First-principles data

| Compound | Symmetry | Method | Im ε_inter at ħω = 0.5 eV | Im ε_inter at ħω = 0.75 eV | Im ε_inter at ħω = 1 eV | Im ε_inter at ħω = 1.25 eV | Im ε_inter at ħω = 1.5 eV | Im ε_inter at ħω = 2 eV |
|---|---|---|---|---|---|---|---|---|
| LaPd4P2 | P42/mnm | r2SCAN meta-GGA | 46 | 34 | 32 | 23 | 19 | 14 |